Within r2SCAN, RbNbO3 [P63/mmc] is found to have a unit cell volume (20 atoms) of 297.8 Å³ and a volume per atom of 14.89 Å³.